| crystal | space group | theory | remark | magnetic moment [μB/formula unit] |
|---|---|---|---|---|
| NbO2Br (niobium dioxide bromide) | Pnma | r²SCAN+D4 | - | 0.00 |
| PtAuF6 | P-1 | r2SCAN | - | 1.00 |
| Sc2TiZnO | P4/mmm | r2SCAN | - | 0.00 |
| Ba2DyBiO6 | C2/m | r2SCAN | 4f moments left out | 0.00 |
| TlSnTe2 | I-42m | r2SCAN | - | 0.00 |
| BaSeS | P-1 | r²SCAN+rVV10 | - | 0.00 |
| Li2MoO4 (lithium molybdate) | Pmn21 | r²SCAN+rVV10 | - | 0.00 |
| NaYTiO4 | P-421m | r²SCAN+rVV10 | - | 0.00 |
| Cs2AgGaF6 | R-3m | HSE06+D3 | - | 0.00 |
| Ca3AlSb3 | Pnma | r2SCAN | - | 0.00 |
| CoCu | C2/m | LDA | another spin order may be lower | 1.48 |
| Ag2BeSiTe4 | I-42m | HSE06+D3 | - | 0.00 |
| VNi2AlO6 | R3 | HSE06 | another spin order may be lower | 4.0 |
| Ti4Cr2Ag3O13 | C2/m | PBE+U | another spin order may be lower | 4.99 |
| Mn2Pd3Cu | P4/mmm | r2SCAN | not the ground state | 9.26 |
| NiMo2O6 | P42/mnm | r2SCAN | - | 2.00 |
| BaSrCrAmO6 | C2/c | r²SCAN+U | - | 0.00 |
| Ti13Se12S14 | P-3m1 | LDA | - | 0.00 |
| AgPtSe2 | P-3 | r²SCAN+rVV10 | - | 0.00 |
| Cr5Rh | P4/mmm | r2SCAN | doubtful | 3.18 |
| AuTl2As | Cmcm | r2SCAN | - | 0.00 |
| Co2PdNi6 | C2/m | r2SCAN | another spin order may be lower | 8.48 |
| Rb2LiTiCl6 | P-3m1 | r2SCAN | another spin order may be lower | 1.0 |
| CrNi5 | Cmmm | r²SCAN+rVV10 | - | 4.96 |